| crystal | symmetry | functional | remark | result |
|---|---|---|---|---|
| Fe$_{3}$AlSn$_{2}$ | P6/mmm | DFT-r2SCAN | - | magnetic moment 0.00 μB/formula unit |
| Rh$_{3}$BiH | Pm$\bar{3}$m | DFT-r2SCAN | - | total magnetic moment 0.00 μB/formula unit |
| TiAs$_{2}$O$_{7}$ | C2/c | DFT-r2SCAN | - | magnetic moment 0.00 μB per formula unit |
| C$_{5}$H$_{18}$CeClO$_{10}$ | P$\bar{1}$ | r2SCAN+rVV10 | - | magnetic moment 1.00 μB per formula unit |
| InAsO4 | Cmcm | DFT-HSE06 | - | total spin moment 0.00 μB/formula unit |
| Cs$_{2}$NaScH$_{6}$ | Fm$\bar{3}$m | DFT-r2SCAN | - | magnetic moment 0.00 μB per formula unit |
| gamma-Ni$_{2}$SiO$_{4}$ | - | PBEsol+U+SOC | other calculations of this phase find no net moment | total spin moment 3.99 μB per formula unit |
| SrLu$_{2}$Al$_{2}$O$_{7}$ | I4/mmm | PBE0 | - | net magnetic moment 0.00 μB/formula unit |